First-principles data

Mg5VO6 (C2/m) by LDA+U+SOC (remark: other calculations of this phase find no net moment) → magnetic moment per formula unit 3.0 μB
InMo3S3 (P63/m) by r2SCAN+rVV10 → magnetic moment 0.00 μB/formula unit
FeBe12 (I4/mmm) by r²SCAN → net magnetic moment 0.00 μB/formula unit
TlIr(PO4)2 (C2/m) by r²SCAN → total magnetic moment 0.00 μB per formula unit
RaSrSF2 (P4/nmm) by r2SCAN+rVV10 → magnetic moment 0.00 μB per formula unit
EuZrO2S (P4/mmm) by PBEsol (remark: another spin order may be lower) → net moment per formula unit 6.99 μB
LaRh2Ga2 (P4/nmm) by PBEsol → magnetic moment per formula unit 0.00 μB
CsRb5BaSi8O20 (Pm) by r²SCAN → net magnetic moment 0.00 μB per formula unit
Ti2SbTe2 (P-3m1) by r2SCAN+rVV10 → net moment per formula unit 0.00 μB
CoFeO3 (R3c) by r²SCAN (remark: other calculations of this phase find no net moment) → total spin moment 2.00 μB/formula unit
EuCdGeSe4 (Ama2) by rev-vdW-DF2 (remark: in its own antiferromagnetic order) → magnetic moment 0.00 μB per formula unit
Sc2NiPd (Fm-3m) by PBE → net moment 0.00 μB/formula unit
Y4N2SeS2 (C2/m) by r²SCAN → magnetic moment 0.00 μB/formula unit
spinel Ni2GeO4 by PBE+U → net magnetic moment 0.00 μB/formula unit
Co2Ge3O8 (C2/m) by PBEsol (remark: other calculations of this phase find no net moment) → net magnetic moment 6.00 μB per formula unit
Ta3GaB4 (P-6m2) by r²SCAN → net moment per formula unit 0.00 μB